| formula | space group | system | functional | result |
|---|---|---|---|---|
| tetragonal Ba2Mn2SbPF2 | No. 99 | - | r²SCAN | largest atomic moment 3.96 μB; magnetisation 0.00 T; lead of parallel spins over the best other order -390 meV per magnetic atom |
| antiperovskite Mn3RhN | Pm-3m | - | r²SCAN | density 7.73 g/cm³; energy above competing phases -28 meV/atom; cohesive energy 4.50 eV/atom; states at Fermi level 0.39 per eV per atom |
| BaCdGe | P-6m2 | - | isotropic Eliashberg theory in PBEsol | superconducting temperature by isotropic Eliashberg theory 0.1 K |
| monoclinic Ti2PtNiSi4 | No. 6 | - | LDA | density of states within about 0.2 eV of the Fermi level 0.323 states/eV per atom |
| monoclinic CrRuSb4 | No. 10 | - | r²SCAN+rVV10 | formation energy -0.16 eV/atom |
| monoclinic ordered InSe0.75S0.25 | No. 8 | sheet, 1 monolayer | PBE+D3(BJ) | cleavage energy 0.30 J/m2 |
| tetragonal NaAcO2 | No. 141 | - | r²SCAN | net magnetic moment 0.00 μB/atom |
| orthorhombic RbKSe | No. 62 | - | r²SCAN+rVV10 | net magnetic moment 0.00 μB/atom |